Calculated properties

At the MS2 level, A15 PtTa3 shows a cell volume V of 135.0 Å³ and a number of atoms in the cell of 8.

According to r2SCAN, AsPdTe (space group P213, #198) has a unit-cell volume (12 atoms) of 258.2 Å³.

At the r2SCAN level, Br6CdSn (space group R-3, #148) shows a conventional cell volume (hexagonal axes, Z = 3) of 721.4 Å³.

At the LDA level, SSeTi (space group R3m, #160) shows a cell volume (hexagonal axes) of 169.5 Å³, a number of atoms in the cell of 9 and a volume per atom of 18.84 Å³.

At the HSE06 level, FeAsSe (space group P21/c) shows a volume of the unit cell of 184.6 Å³ and a number of formula units Z of 4.

According to PET-OMAD-S (machine-learned potential), GeSi3VW (space group Amm2, #38) has a cell volume (Z = 2) of 160.5 Å³.

According to mBEEF, AlAs6Ga5In2Sb2 (space group Fmm2, #42) has a cell volume of 1653 Å³ and a number of formula units Z of 4.

According to rVV10, Pt3S3Se2Te (space group Cm, #8) has a volume of the conventional unit cell (18 atoms) of 377.9 Å³.

At the PBE level, Ca12La (space group I4/m, #87) shows a cell volume of 1091 Å³ and a number of formula units Z of 2.

According to r2SCAN, Ca2I2O2Zn (space group C2/m, #12) has a unit cell volume of 326.2 Å³, a number of formula units Z of 2 and a volume per atom of 23.30 Å³.

According to PBE+D3(BJ), ordered ZrSSe0.5Te0.5 (space group P3m1, #156) has a cell volume of 147.1 Å³, a number of atoms in the cell of 6 and a volume per atom of 24.51 Å³.

At the r2SCAN level, Y3Mg4Cu2 (space group C2/m) shows a conventional cell volume (18 atoms) of 427.9 Å³.

At the SevenNet-0 (machine-learned potential) level, Zr4TiNbN6 (space group P3m1) shows a volume of the conventional unit cell of 139.8 Å³, a number of atoms in the cell of 12 and a volume per atom of 11.65 Å³.

At the PBEsol level, BS3Y (space group C2/m, #12) shows a cell volume (20 atoms) of 350.6 Å³.

According to r2SCAN+rVV10, MgCd2S2Se (space group Imm2) has a volume of the conventional unit cell (12 atoms) of 303.3 Å³.

At the r2SCAN+D4 level, Sb2AsS2 (space group C2/m) shows a volume of the unit cell (Z = 4) of 493.8 Å³.